r2SCAN+rVV10 run on monoclinic CsRbCuAs (space group P2₁/m, #11) finished: ΔE_hull = 0.0 meV/atom, atomisation energy per atom = 2.63 eV/atom, volumetric mass density = 4.65 g/cm3